Computed values

| crystal | symmetry | theory | average E<sub>des</sub> (full H<sub>2</sub> desorption) [eV per molecule] | theoretical gravimetric H<sub>2</sub> release capacity [%] |
|---|---|---|---|---|
| LiCaH<sub>3</sub> | R-3c | DFT-r2SCAN | 1.95 | 6.04 |